DFT results

According to rVV10, monoclinic TlAsSe₂ (P2₁/c) has a cell volume V of 1848 Å³ and a number of formula units Z of 16.
At the LDA level, InBPSb (Pmm2) shows a cell volume V of 160.8 Å³ and a number of formula units Z of 2.
At the r2SCAN level, tetragonal SrNb₂Pt₂ (I4/mmm) shows a cell volume of 217.2 Å³ and a number of formula units Z of 2.
At the GAM level, tetragonal ScCuSe₂ (P4̄2₁m) shows a volume of the unit cell (8 atoms) of 174.2 Å³ and a volume per atom of 21.78 Å³.
At the MS1 level, monoclinic MgCdNb₂S₇ (C2) shows a unit cell volume (22 atoms) of 567.0 Å³.
At the r2SCAN level, monoclinic hafnium diselenide (P2₁/c) shows a cell volume (Z = 4) of 279.8 Å³ and a volume per atom of 23.31 Å³.
At the r2SCAN level, monoclinic AgCdInS₃ (Cc) shows a cell volume (24 atoms) of 598.6 Å³.
At the r2SCAN level, tetragonal Ti₃Ge₃Sb₂S (P4/nmm) shows a unit-cell volume (Z = 2) of 320.4 Å³.
At the r2SCAN level, Zr3GeO8 (I-42m) shows a cell volume V (24 atoms) of 264.0 Å³.
At the revTPSS level, C15 ZrCo₂ (Fd3̄m) shows a unit cell volume of 315.8 Å³, a number of atoms in the cell of 24 and a volume per atom of 13.16 Å³.
At the SevenNet-l3i5 (machine-learned potential) level, In2ScGaZn2O8 (Pm) shows a unit cell volume (14 atoms) of 176.4 Å³ and a volume per atom of 12.60 Å³.
According to HSE06, cubic W₃Ir (Pm3̄n) has a unit cell volume of 123.3 Å³ and a number of atoms in the cell of 8.
At the PBE+D3(BJ) level, monoclinic Ta₂Ti₂S₅Se₃ (Pm) shows a cell volume of 235.2 Å³, a number of atoms in the cell of 12 and a volume per atom of 19.60 Å³.
At the r2SCAN level, BAl4As4Sb (Imm2) shows a volume of the conventional unit cell of 443.5 Å³ and a number of atoms in the cell of 20.
According to PET-MAD-S 1.6 (machine-learned potential), Mg3Cd5S8 (R3m) has a cell volume (hexagonal axes, 48 atoms) of 1168 Å³ and a volume per atom of 24.34 Å³.
At the PBEsol level, trigonal HfZr₂N₃ (P3̄m1) shows a unit-cell volume of 69.83 Å³ and a number of formula units Z of 1.